First-principles data

With PBEsol+SOC, we obtain for cubic perovskite barium plutonate (remark: doubtful) a calculated band gap Eg of 0.00 eV.
With HSE06 hybrid DFT, we obtain for Co1 Cu1 O4 Pd1 (Imma, No. 74) a calculated band gap Eg of 1.06 eV.
Calculations on Gd2MgB4O10 (P21/c) with r2SCAN meta-GGA yield a calculated band gap Eg of 4.80 eV.
With HSE06 hybrid DFT, we obtain for Li2CrO3 (C2/c) a calculated band gap Eg of 3.52 eV.
Calculations on Ag1 B2 F8 Tl1 (R3̄, No. 148) with HSE06 hybrid DFT yield a calculated band gap Eg of 5.83 eV.
With HSE06 hybrid DFT, we obtain for WOBr4 (I4/m) a calculated band gap Eg of 1.72 eV.
With r2SCAN meta-GGA, we obtain for Cu1 La3 N1 O4 (C2/m, No. 12) a calculated band gap Eg of 0.78 eV.
With DFT-LDA, we obtain for C3 N2 Ti8 (110) (C2/m, No. 12) (15.4 Å thin film) a calculated band gap Eg of 0.00 eV.